LiMgIrSn (#216); HISS; unit cell volume 254.8 Å³; number of formula units Z 4; volume per atom 15.92 Å³
TaNb3N4O4 (#5); DFT-PBEsol; volume of the conventional unit cell 312.1 Å³; number of atoms in the cell 24
TaW2N3 (#155); DFT-PBEsol; unit cell volume (hexagonal axes) 184.9 Å³; number of formula units Z 3; volume per atom 10.27 Å³
AlNbO4 (C2/c); DFT-PBEsol; cell volume 225.3 Å³; number of atoms in the cell 24; volume per atom 9.389 Å³
YRh3Ga2 (#191); rev-vdW-DF2; unit cell volume 101.4 Å³; number of formula units Z 1
ZrAl2Si (#119); DFT-PBEsol; cell volume V 129.9 Å³; number of atoms in the cell 8; volume per atom 16.23 Å³
Ir3Pd (#221); DFT-PBE; unit cell volume 58.62 Å³; number of formula units Z 1
PbIBr2 (C2/m); rev-vdW-DF2; unit cell volume (16 atoms) 696.7 Å³; volume per atom 43.54 Å³
Ti3Cu (#221); EAM (force field); cell volume (Z = 1) 65.51 Å³; volume per atom 16.38 Å³
ReSSe (#156); r2SCAN+rVV10; volume of the conventional unit cell (12 atoms) 229.3 Å³; volume per atom 19.11 Å³
SnGeO4 (#113); DFT (r2SCAN); unit cell volume 127.9 Å³; number of formula units Z 2
Hg3BiSbS2Cl8 (#8); SevenNet-l3i5+D3(BJ) (machine-learned potential); conventional cell volume (Z = 2) 797.3 Å³
Li2FeWO6 (#1); r2SCAN+U; conventional cell volume (10 atoms) 97.70 Å³
Ba2SrTeO6 (R-3); HSEsol; cell volume (hexagonal axes) 461.4 Å³; number of formula units Z 3
B5N3P2 (Imm2); PET-OMAD-S (machine-learned potential); cell volume V (Z = 2) 158.2 Å³
WAl12 (#204); DFT-PBEsol; cell volume V 428.6 Å³; number of formula units Z 2
Sm4Al2O9 (#14); DFT (r2SCAN); unit cell volume (60 atoms) 869.4 Å³
UVB4 (#65); DFT-PBE; volume of the conventional unit cell (Z = 4) 238.6 Å³; volume per atom 9.940 Å³
HfPtSe4 (#10); DFT (LDA); cell volume V (6 atoms) 130.5 Å³
CoAl2 (#10); DFT-PBE; unit-cell volume 78.93 Å³; number of formula units Z 2
RuFe3Al4 (P4/mmm); hybrid DFT (HSE06) (remark: doubtful: it relaxed to a cell whose proportions differ from the given one's by over 8%); conventional cell volume 107.6 Å³; number of atoms in the cell 8
Ca7Zn24PtO32 (#1); B3LYP; volume of the unit cell (64 atoms) 860.2 Å³
Ge2As2STe4 (Cm); DFT (r2SCAN); volume of the unit cell 512.0 Å³; number of formula units Z 2
Cs3AgSe2 (Ibam); DFT (r2SCAN); unit-cell volume 1101 Å³; number of formula units Z 4
Li2HgO2 (#70); hybrid DFT (HSE06); conventional cell volume (40 atoms) 465.6 Å³
WPt2Cu (#123); SG4; unit-cell volume (4 atoms) 56.67 Å³
Sc2Zr3In10Sn5 (#22); DFT (r2SCAN); unit cell volume (80 atoms) 1820 Å³; volume per atom 22.75 Å³
BaSrBiSbO6 (F-43m); MS-PBEl; unit-cell volume 635.2 Å³; number of atoms in the cell 40
Fe2SnGe (#123); DFT (r2SCAN); volume of the conventional unit cell 53.30 Å³; number of formula units Z 1; volume per atom 13.33 Å³
CaPbV2O8 (#58); r2SCAN+U; conventional cell volume (Z = 2) 353.8 Å³
Ge2SSe (Pmm2); PET-OMAD-S (machine-learned potential); cell volume 83.17 Å³; number of formula units Z 1; volume per atom 20.79 Å³
NbRu2Ti (#225); DFT-PBEsol; unit-cell volume 236.8 Å³; number of formula units Z 4